Calculations on CaSrP2 in P-62m with r2SCAN yield a NLO coefficient d_powder of 2.32 pm/V, a largest nonlinear optical coefficient d with fundamental and second harmonic polarised in the same direction of 3.36 pm/V and a nonlinear optical Miller delta δM of 0.011 pm/V.
Calculations on ZnCa3O4 in Pmn21 with r2SCAN yield a NLO coefficient d_powder of 1.36 pm/V, a largest nonlinear optical coefficient d with fundamental and second harmonic polarised in the same direction of 3.15 pm/V and a nonlinear optical Miller delta δM of 0.103 pm/V.
Calculations on Zn2HgS3 in Fdd2 with r2SCAN yield a NLO coefficient d_powder of 22.0 pm/V, a largest nonlinear optical coefficient d with fundamental and second harmonic polarised in the same direction of 30.3 pm/V and a nonlinear optical Miller delta δM of 0.140 pm/V.
With r2SCAN, we obtain for V3BiO9 in C2221 a NLO coefficient d_powder of 0.89 pm/V, a largest nonlinear optical coefficient d with fundamental and second harmonic polarised in the same direction of 1.22 pm/V and a nonlinear optical Miller delta δM of 0.022 pm/V.
Calculations on Nb2Ba2O7 in Cmc21 with r2SCAN yield a NLO coefficient d_powder of 4.42 pm/V, a largest nonlinear optical coefficient d with fundamental and second harmonic polarised in the same direction of 7.36 pm/V and a nonlinear optical Miller delta δM of 0.111 pm/V.
With r2SCAN, we obtain for soluble anhydrite (CaSO4) in P6222 a NLO coefficient d_powder of 0.00 pm/V and a largest nonlinear optical coefficient d with fundamental and second harmonic polarised in the same direction of 0.00 pm/V.
Calculations on Ag2AlSbTe4 in I-4 with r2SCAN yield a NLO coefficient d_powder of 95.8 pm/V, a largest nonlinear optical coefficient d with fundamental and second harmonic polarised in the same direction of 131 pm/V and a nonlinear optical Miller delta δM of 0.098 pm/V.
Calculations on TaCu3Te2Se2 in Cmm2 with r2SCAN yield a NLO coefficient d_powder of 18.3 pm/V, a largest nonlinear optical coefficient d with fundamental and second harmonic polarised in the same direction of 28.5 pm/V and a nonlinear optical Miller delta δM of 0.057 pm/V.
With r2SCAN, we obtain for Ga3InN4 in Cm a NLO coefficient d_powder of 3.32 pm/V, a largest nonlinear optical coefficient d with fundamental and second harmonic polarised in the same direction of 5.55 pm/V and a nonlinear optical Miller delta δM of 0.026 pm/V.
With r2SCAN, we obtain for Cu2InBS4 in I-4 a NLO coefficient d_powder of 42.0 pm/V, a largest nonlinear optical coefficient d with fundamental and second harmonic polarised in the same direction of 57.4 pm/V and a nonlinear optical Miller delta δM of 0.138 pm/V.
Calculations on Cu3TaSe2S2 in Cmm2 with r2SCAN yield a NLO coefficient d_powder of 7.21 pm/V, a largest nonlinear optical coefficient d with fundamental and second harmonic polarised in the same direction of 9.67 pm/V and a nonlinear optical Miller delta δM of 0.051 pm/V.
Calculations on TiMgCu2Se4 in I-42m with r2SCAN yield a NLO coefficient d_powder of 78.4 pm/V, a largest nonlinear optical coefficient d with fundamental and second harmonic polarised in the same direction of 107 pm/V and a nonlinear optical Miller delta δM of 0.122 pm/V.
With r2SCAN, we obtain for SrCl2·6H2O in P321 a NLO coefficient d_powder of 0.17 pm/V, a largest nonlinear optical coefficient d with fundamental and second harmonic polarised in the same direction of 0.25 pm/V and a nonlinear optical Miller delta δM of 0.066 pm/V.
Calculations on NaGe3P3 in Pmc21 with r2SCAN yield a NLO coefficient d_powder of 13.0 pm/V, a largest nonlinear optical coefficient d with fundamental and second harmonic polarised in the same direction of 27.1 pm/V and a nonlinear optical Miller delta δM of 0.032 pm/V.
With r2SCAN, we obtain for Ta3LaSr3O12 in R3m a NLO coefficient d_powder of 1.43 pm/V, a largest nonlinear optical coefficient d with fundamental and second harmonic polarised in the same direction of 2.01 pm/V and a nonlinear optical Miller delta δM of 0.032 pm/V.
With r2SCAN, we obtain for Bi2AgSbS6 in R3 a NLO coefficient d_powder of 37.5 pm/V, a largest nonlinear optical coefficient d with fundamental and second harmonic polarised in the same direction of 53.6 pm/V and a nonlinear optical Miller delta δM of 0.038 pm/V.